Task: estimate the optB86b-vdW result for LiN3 (C2/m).
Answer: C33 147 GPa, C44 2.0 GPa and C66 22.3 GPa

Q: What does PBEsol give for Cu2 Ni1 Ti1 (P4/nmm, no. 129)?
A: The C33 is 290.4 GPa, the C44 is 79.35 GPa and the Hill-averaged Poisson ratio is 0.374.

Task: estimate the PBEsol result for Ga1 In3 N6 Sc2 (P3m1, no. 156).
Answer: C33 374.3 GPa, C44 92.65 GPa, Hill-averaged Poisson ratio 0.273, polycrystalline longitudinal sound velocity 6.907 km s⁻¹, aggregate shear-wave velocity V_S 3.860 km s⁻¹ and Debye temperature from elastic constants 565.8 K

Task: estimate the HSE06 result for Cu3 Nb1 V2 (P4/mmm, no. 123) (on the lattice of V2NbIr3).
Answer: C33 161.0 GPa, C44 72.54 GPa, Hill-averaged Poisson ratio 0.360, polycrystalline longitudinal sound velocity 4.928 km s⁻¹, aggregate shear-wave velocity V_S 2.302 km s⁻¹ and Debye temperature from elastic constants 319.1 K

Q: What does PBEsol give for Cl6 In2 La1 Na1 (R3, no. 146)?
A: The C33 is 14.77 GPa, the C44 is 6.13 GPa, the Hill-averaged Poisson ratio is 0.366, the polycrystalline longitudinal sound velocity is 2.612 km s⁻¹, the aggregate shear-wave velocity V_S is 1.200 km s⁻¹ and the Debye temperature from elastic constants is 128.5 K.

Task: estimate the vdW-DF2 result for magnesium chromite (Cmcm, no. 63).
Answer: C33 321 GPa, C44 111 GPa and C66 83.0 GPa

Task: estimate the revTPSS result for vanadium aluminum carbide MAX phase (P63/mmc, no. 194).
Answer: C33 343 GPa, C44 161 GPa and C66 137 GPa

Task: estimate the PBEsol result for Ir2PdSi2 (P4/mbm).
Answer: C33 513.6 GPa, C44 62.04 GPa, Hill-averaged Poisson ratio 0.361, polycrystalline longitudinal sound velocity 5.227 km s⁻¹, aggregate shear-wave velocity V_S 2.437 km s⁻¹ and Debye temperature from elastic constants 342.6 K

Task: estimate the r²SCAN result for Ge1 Ir3 (I4/mcm, no. 140).
Answer: C33 497.4 GPa, C44 105.4 GPa, Hill-averaged Poisson ratio 0.326, polycrystalline longitudinal sound velocity 4.977 km s⁻¹, aggregate shear-wave velocity V_S 2.527 km s⁻¹ and Debye temperature from elastic constants 347.1 K

Q: What does r2SCANh give for C1 In1 Ti2 (P63/mmc, no. 194)?
A: The C33 is 278 GPa, the C44 is 97.3 GPa and the C66 is 123 GPa.

Task: estimate the r²SCAN result for As2 Cd1 Pb1 (P-4m2, no. 115).
Answer: C33 64.53 GPa, C44 27.28 GPa, Hill-averaged Poisson ratio 0.326, polycrystalline longitudinal sound velocity 3.398 km s⁻¹, aggregate shear-wave velocity V_S 1.725 km s⁻¹ and Debye temperature from elastic constants 185.2 K

Measurements on LiH (Fm-3m) find a C44 of 46.37 GPa (single crystal, 298 K, 7Li isotope, adiabatic).
Q: What does r2SCAN+rVV10 give for LiH (Fm-3m)?
A: The C33 is 85.5 GPa, the C44 is 51.8 GPa and the C66 is 51.8 GPa.